Computed values

Within DFT-r2SCAN, LaMg2Rh2 (I4/mmm) is found to have an electric field gradient (EFG) Vzz at lanthanum nuclei of 7.25 ×10²¹ V/m², an EFG asymmetry parameter η at the La site of 0.00, a La NQCC (absolute value) of 36.1 MHz, a highest La NQR frequency of 7.74 MHz, an electric field gradient (EFG) Vzz at magnesium nuclei of 0.16 ×10²¹ V/m² and an EFG asymmetry parameter η at the Mg site of 0.00. Within DFT-r2SCAN, V2WRu (P4/mmm) is found to have an electric field gradient (EFG) Vzz at ruthenium nuclei of 6.55 ×10²¹ V/m², an EFG asymmetry parameter η at the Ru site of 0.00, a Ru NQCC (absolute value) of 72.9 MHz and a highest Ru NQR frequency of 21.9 MHz. SrRhZn2 (R-3m) was studied in DFT-r2SCAN, where its electric field gradient (EFG) Vzz at strontium nuclei equals -5.90 ×10²¹ V/m², its EFG asymmetry parameter η at the Sr site equals 0.00, its Sr NQCC (absolute value) equals 43.5 MHz, its highest Sr NQR frequency equals 7.26 MHz, its electric field gradient (EFG) Vzz at rhodium nuclei equals 1.97 ×10²¹ V/m² and its EFG asymmetry parameter η at the Rh site equals 0.00. Within r2SCAN+U, KBe2CrF8 (R-3) is found to have an electric field gradient (EFG) Vzz at potassium nuclei of 2.89 ×10²¹ V/m², an EFG asymmetry parameter η at the K site of 0.00, a K NQCC (absolute value) of 4.21 MHz, a highest K NQR frequency of 2.10 MHz, an electric field gradient (EFG) Vzz at beryllium nuclei of -0.44 ×10²¹ V/m² and an EFG asymmetry parameter η at the Be site of 0.00. CoNi2B (Cmcm) was studied in DFT-r2SCAN, where its electric field gradient (EFG) Vzz at cobalt nuclei equals 1.20 ×10²¹ V/m², its EFG asymmetry parameter η at the Co site equals 0.20, its Co NQCC (absolute value) equals 12.2 MHz, its highest Co NQR frequency equals 2.60 MHz, its electric field gradient (EFG) Vzz at nickel nuclei equals -2.10 ×10²¹ V/m² and its EFG asymmetry parameter η at the Ni site equals 0.80. LaScZn2Al2 (P-3m1) was studied in DFT-r2SCAN, where its electric field gradient (EFG) Vzz at aluminum nuclei equals 1.81 ×10²¹ V/m², its EFG asymmetry parameter η at the Al site equals 0.00, its Al NQCC (absolute value) equals 6.42 MHz and its highest Al NQR frequency equals 1.93 MHz. Sc6Sb3As2Te (C2/m) was studied in DFT-r2SCAN, where its electric field gradient (EFG) Vzz at arsenic nuclei equals -1.06 ×10²¹ V/m², its EFG asymmetry parameter η at the As site equals 0.44, its As NQCC (absolute value) equals 7.98 MHz, its highest As NQR frequency equals 4.11 MHz, its electric field gradient (EFG) Vzz at tellurium nuclei equals 2.18 ×10²¹ V/m² and its EFG asymmetry parameter η at the Te site equals 0.69. Within DFT-r2SCAN, BaRh4O8 (R-3m) is found to have an electric field gradient (EFG) Vzz at barium nuclei of -15.7 ×10²¹ V/m², an EFG asymmetry parameter η at the Ba site of 0.02, a Ba NQCC (absolute value) of 89.7 MHz and a highest Ba NQR frequency of 44.8 MHz. Within DFT-r2SCAN, SrReH9 (P63/mmc) is found to have an electric field gradient (EFG) Vzz at strontium nuclei of -1.54 ×10²¹ V/m², an EFG asymmetry parameter η at the Sr site of 0.00, a Sr NQCC (absolute value) of 11.3 MHz, a highest Sr NQR frequency of 1.89 MHz, an electric field gradient (EFG) Vzz at rhenium nuclei of 4.67 ×10²¹ V/m² and an EFG asymmetry parameter η at the Re site of 0.00. Within DFT-r2SCAN, Y3Pt2AuIn3 (P-62m) is found to have an electric field gradient (EFG) Vzz at yttrium nuclei of 4.91 ×10²¹ V/m², an EFG asymmetry parameter η at the Y site of 0.19, an electric field gradient (EFG) Vzz at indium nuclei of -10.6 ×10²¹ V/m², an EFG asymmetry parameter η at the In site of 0.53, an In NQCC (absolute value) of 198 MHz and a highest In NQR frequency of 32.3 MHz. Within r2SCAN+rVV10, CdPuCl6 (C2/m) is found to have an electric field gradient (EFG) Vzz at cadmium nuclei of 4.99 ×10²¹ V/m² and an EFG asymmetry parameter η at the Cd site of 0.47. CaAgVO4 (P21/m) was studied in DFT-r2SCAN, where its electric field gradient (EFG) Vzz at vanadium nuclei equals -4.05 ×10²¹ V/m², its EFG asymmetry parameter η at the V site equals 0.27, its V NQCC (absolute value) equals 5.09 MHz and its highest V NQR frequency equals 1.08 MHz.